[r2SCAN+rVV10] P3121 GeO2(10-10) on Fm-3m Pd(111) (remark: this method missed its lab check): bulk static dielectric constant of the film material along the film normal = 6.02, surface-normal component of the film material's bulk electronic dielectric tensor = 2.99
[r2SCAN+rVV10] film of BaF2(111) on Ta(110) (remark: this method missed its lab check): bulk static dielectric constant of the film material along the film normal = 7.33, surface-normal component of the film material's bulk electronic dielectric tensor = 2.30